Nb2Fe2BiSb (Pm) was studied in r2SCAN meta-GGA, where its average net Bader charge per Nb atom equals 1.04 e, its average net Bader charge per Fe atom equals -0.66 e, its average net Bader charge per Bi atom equals -0.37 e and its average net Bader charge per Sb atom equals -0.39 e.
Sn2Rh3Zr2 (#160) was studied in r2SCAN meta-GGA, where its average net Bader charge per Zr atom equals 1.67 e, its average net Bader charge per Rh atom equals -1.18 e and its average net Bader charge per Sn atom equals 0.09 e.
VPb2Cl6 (#148) was studied in r2SCAN+U+rVV10, where its average net Bader charge per Pb atom equals 1.35 e, its average net Bader charge per V atom equals 1.43 e and its average net Bader charge per Cl atom equals -0.69 e.
Within r2SCAN+rVV10, PbTlKSe2 (#12) is found to have an average net Bader charge per K atom of 0.80 e, an average net Bader charge per Tl atom of 0.42 e, an average net Bader charge per Pb atom of 0.80 e and an average net Bader charge per Se atom of -1.01 e.
EuAtBr (#62) was studied in r2SCAN+rVV10, where its average net Bader charge per Eu atom equals 1.50 e, its average net Bader charge per At atom equals -0.70 e and its average net Bader charge per Br atom equals -0.80 e.
Within r2SCAN meta-GGA, In3AlP4 (P-43m) is found to have an average net Bader charge per In atom of 0.97 e, an average net Bader charge per Al atom of 2.17 e and an average net Bader charge per P atom of -1.27 e.
NiB2O4 (I-42d) was studied in r2SCAN+U, where its average net Bader charge per Ni atom equals 1.38 e, its average net Bader charge per B atom equals 2.44 e and its average net Bader charge per O atom equals -1.56 e.
K2GeSi6O15 (#9) was studied in r2SCAN meta-GGA, where its average net Bader charge per K atom equals 0.90 e, its average net Bader charge per Ge atom equals 2.67 e, its average net Bader charge per Si atom equals 3.34 e and its average net Bader charge per O atom equals -1.63 e.
VAm6O12 (#148) was studied in r2SCAN meta-GGA, where its average net Bader charge per Am atom equals 2.14 e, its average net Bader charge per V atom equals 2.27 e and its average net Bader charge per O atom equals -1.26 e.
Within r2SCAN meta-GGA, SrRh2Zn (R-3m) is found to have an average net Bader charge per Sr atom of 1.39 e, an average net Bader charge per Rh atom of -0.75 e and an average net Bader charge per Zn atom of 0.12 e.
Within r2SCAN+rVV10, C10H24AlN3 (#2) is found to have an average net Bader charge per N atom of -1.15 e, an average net Bader charge per H atom of 0.00 e, an average net Bader charge per Al atom of 2.37 e and an average net Bader charge per C atom of 0.10 e.
Within r2SCAN meta-GGA, LiPTeO5 (#2) is found to have an average net Bader charge per Li atom of 0.92 e, an average net Bader charge per P atom of 3.88 e, an average net Bader charge per Te atom of 2.52 e and an average net Bader charge per O atom of -1.46 e.
MoZn3N4 (#31) was studied in r2SCAN meta-GGA, where its average net Bader charge per Zn atom equals 1.16 e, its average net Bader charge per Mo atom equals 2.26 e and its average net Bader charge per N atom equals -1.43 e.
RuPrGe (#129) was studied in r2SCAN meta-GGA, where its average net Bader charge per Pr atom equals 1.33 e, its average net Bader charge per Ru atom equals -0.69 e and its average net Bader charge per Ge atom equals -0.64 e.
Within r2SCAN+rVV10, CsBeMnSe3 (Cmcm) is found to have an average net Bader charge per Cs atom of 0.80 e, an average net Bader charge per Be atom of 1.64 e, an average net Bader charge per Mn atom of 1.22 e and an average net Bader charge per Se atom of -1.22 e.
Y8PdGe3Te4 (R-3m) was studied in r2SCAN+rVV10, where its average net Bader charge per Y atom equals 1.73 e, its average net Bader charge per Pd atom equals -1.83 e, its average net Bader charge per Ge atom equals -2.11 e and its average net Bader charge per Te atom equals -1.41 e.
Within r2SCAN meta-GGA, W5N6 (#193) is found to have an average net Bader charge per W atom of 1.75 e and an average net Bader charge per N atom of -1.46 e.
LiAuCm4O8 (Cmmm) was studied in r2SCAN meta-GGA, where its average net Bader charge per Li atom equals 0.90 e, its average net Bader charge per Au atom equals 0.99 e, its ⟨q_Bader⟩(Cm) equals 2.09 e and its average net Bader charge per O atom equals -1.28 e.
ZnCu2SiTe2Se2 (#42) was studied in r2SCAN meta-GGA, where its average net Bader charge per Cu atom equals 0.31 e, its average net Bader charge per Zn atom equals 0.70 e, its average net Bader charge per Si atom equals 1.38 e, its average net Bader charge per Te atom equals -0.46 e and its average net Bader charge per Se atom equals -0.89 e.
Mg2BiSbO6 (#146) was studied in r2SCAN meta-GGA, where its average net Bader charge per Bi atom equals 1.97 e, its average net Bader charge per Mg atom equals 1.76 e, its average net Bader charge per Sb atom equals 3.00 e and its average net Bader charge per O atom equals -1.41 e.
Within r2SCAN meta-GGA, SnNi2SrSb (#129) is found to have an average net Bader charge per Sr atom of 1.38 e, an average net Bader charge per Ni atom of -0.43 e, an average net Bader charge per Sn atom of -0.05 e and an average net Bader charge per Sb atom of -0.47 e.
Within r2SCAN+rVV10, C17H19IN2O (#2) is found to have an average net Bader charge per C atom of 0.16 e, an average net Bader charge per H atom of 0.05 e, an average net Bader charge per O atom of -1.21 e, an average net Bader charge per N atom of -1.24 e and an average net Bader charge per I atom of 0.11 e.
Within r2SCAN meta-GGA, Pd5ScSe (#123) is found to have an average net Bader charge per Sc atom of 1.69 e, an average net Bader charge per Pd atom of -0.30 e and an average net Bader charge per Se atom of -0.21 e.
Within r2SCAN+rVV10, Ba2Ni2Ga (R-3m) is found to have an average net Bader charge per Ba atom of 0.74 e, an average net Bader charge per Ni atom of -0.59 e and an average net Bader charge per Ga atom of -0.18 e.
Within r2SCAN+rVV10, BeAgCl3 (#14) is found to have an average net Bader charge per Ag atom of 0.62 e, an average net Bader charge per Be atom of 1.72 e and an average net Bader charge per Cl atom of -0.78 e.
Ga2Ag2Y (#139) was studied in r2SCAN meta-GGA, where its average net Bader charge per Y atom equals 1.72 e, its average net Bader charge per Ag atom equals -0.51 e and its average net Bader charge per Ga atom equals -0.35 e.
Sn3Pb2BaTe6 (#12) was studied in r2SCAN+rVV10, where its average net Bader charge per Ba atom equals 1.35 e, its average net Bader charge per Pb atom equals 0.73 e, its average net Bader charge per Sn atom equals 0.74 e and its average net Bader charge per Te atom equals -0.84 e.
RuP3O9 (P-1) was studied in r2SCAN meta-GGA, where its average net Bader charge per Ru atom equals 1.72 e, its average net Bader charge per P atom equals 3.88 e and its average net Bader charge per O atom equals -1.48 e.
Co3Se4O10Cl2 (#12) was studied in r2SCAN+U, where its average net Bader charge per Co atom equals 1.42 e, its average net Bader charge per Se atom equals 2.10 e, its average net Bader charge per Cl atom equals -0.67 e and its average net Bader charge per O atom equals -1.13 e.
Cu5PtPd6 (#65) was studied in r2SCAN meta-GGA, where its average net Bader charge per Pd atom equals -0.17 e, its average net Bader charge per Pt atom equals -0.33 e and its average net Bader charge per Cu atom equals 0.28 e.
TaSe2I2 (C2/m) was studied in r2SCAN+rVV10, where its average net Bader charge per Ta atom equals 1.60 e, its average net Bader charge per Se atom equals -0.34 e and its average net Bader charge per I atom equals -0.46 e.
CuPdRhZr (#216) was studied in r2SCAN meta-GGA, where its average net Bader charge per Zr atom equals 1.74 e, its average net Bader charge per Rh atom equals -0.91 e, its average net Bader charge per Pd atom equals -0.79 e and its average net Bader charge per Cu atom equals -0.05 e.